First-principles data

Within DFT (r2SCAN), SmCuGa3 (I4mm) is found to have an E_f of -0.58 eV per atom.
Within rev-vdW-DF2, a nanosheet of monoclinic Ge2SeTe (P2_1/m) (1 layer) is found to have a cleavage energy Ecl of 0.48 J m⁻².
tetragonal CrAlSbO6 (P4_2nm) (double counting: following, kelvin: 600) was studied in PBEsol+DMFT at 600 K, where its magnetic-ion share of the DOS at whichever edge of that gap has the smaller share equals 73 %.
orthorhombic AgCoEuBaAs2 (Pmm2) (1 + 1 superlattice) was studied in DFT-PBEsol, where its mean Eu–neighbor distance (12 nearest neighbors) equals 3.346 Å.
Within DFT (r2SCAN), HoNbO4 (C2/c) is found to have an E_f of -3.49 eV per atom.
Within hybrid DFT (HSE06), IrBS3 (C2/m) is found to have a computed Eg of 0.69 eV.
Within DFT-PBE, rhombohedral GdRbCs2I6 (R3) is found to have a computed smallest direct band-gap energy Eg,dir of 1.65 eV.
Ba(BF4)2 (I4/m) was studied in r2SCAN+rVV10, where its ρ equals 2.69 g cm⁻³, its formation energy ΔEcp relative to the most competing phases equals 50 meV per atom and its E_coh equals 5.48 eV per atom.
rhombohedral Mo6AgS8 (R-3) was studied in r2SCAN+rVV10, where its volume per atom equals 18.0 Å^3/atom.
orthorhombic InMg2AgS4 (Pmn2_1) was studied in DFT (r2SCAN), where its computed Eg equals 2.26 eV.
hafnon (hafnium silicate) (at 3 GPa) was studied in WC (remark: doubtful), where its hole effective mass (harmonic mean over directions) equals 2.198 m_0.
monoclinic CuLaS2 (P2_1/c) was studied in DFT (r2SCAN), where its ρ equals 5.33 g cm⁻³ and its E_coh equals 5.13 eV per atom. In experiments on it, the density is 5.29 g/cm³ (monoclinic, single crystal, directly measured density).
Within DFT-PBEsol, WV2 (Fd-3m) is found to have a mean density of states in a window of roughly ±0.2 eV centred on EF of 0.538 states/eV per atom, a modulus of rigidity (Hill average) of 100.9 GPa, an isotropic Young's modulus in the Voigt–Reuss–Hill (VRH) scheme of 267.1 GPa, a C11 of 395.4 GPa, a C12 of 180.3 GPa and a C44 of 96.70 GPa.
Within PBE0@PBE, a (11-20) slab of trigonal AlGaInN3 (P3m1) (9.9 Å film) is found to have a computed minimum direct energy gap of 2.607 eV.
monoclinic CsSbO2 (C2/c) was studied in r2SCAN+rVV10, where its volume per atom equals 23.1 Å^3/atom.
double perovskite barium indium niobate was studied in r2SCANh, where its net spin moment equals 0.00 μB/atom.
Within DFT (LDA), a (100) slab of YAP (yttrium orthoaluminate) (5.3 Å film) is found to have a computed minimum direct energy gap of 3.356 eV.
Within a calculation of effective masses (r2SCAN on HSE06's structure, without spin-orbit coupling), Zn6SiO8 (P-42m) is found to have a smallest principal effective mass of holes of 2.26 m_0, a maximum eigenvalue of the hole effective-mass tensor of 7.65 m_0, a splitting between the top two valence bands at the VBM of 0.00 eV, a minimum energy separation to the next conduction band for states near the CBM of 2.73 eV and a closest approach in energy of the top valence band to the next lower band around the VBM of 0.00 eV.
tetragonal FeNi2LiO4 (P4/mmm) was studied in DFT (r2SCAN), where its maximum local magnetic moment equals 3.82 Bohr magnetons, its saturation magnetization equals 0.00 T and its FM stabilisation energy against the most favourable competing order equals -209 meV per magnetic atom.
Within DFT (r2SCAN), tetragonal ZnMnSr2Sb2F2 (P-4m2) is found to have an electron DOS mass of 0.84 m_0, a m*e along the lightest axis of 0.36 m_0, a heaviest principal electron mass of 2.72 m_0, an energy of the next band above the CBM at the same k-point, relative to the CBM of 0.04 eV, a valence-band DOS effective mass of 1.01 m_0 and a smallest principal effective mass of holes of 0.24 m_0.
cubic rhenium trioxide (at 15 GPa) was studied in DFT-PBEsol (remark: without LO-TO splitting), where its highest optical phonon frequency at Γ equals 825 cm-1.
Within DFT (r2SCAN), RbRh2Ge2 (I4/mmm) is found to have an E_f of -0.47 eV per atom.
tetragonal actinium oxyiodide (P4/nmm) was studied in an optimally tuned hybrid (PBE-based), where its tuned fraction of short-range exact exchange equals 46.0 % and its quadratic spread of the Wannier function used to tune the functional equals 2.54 Å².
trigonal Pt4Se3Cl2 (P-3m1) was studied in r2SCAN+rVV10, where its ρ equals 10.03 g cm⁻³, its formation energy ΔEcp relative to the most competing phases equals 55 meV per atom, its E_coh equals 4.32 eV per atom and its N(EF) equals 0.25 per eV per atom.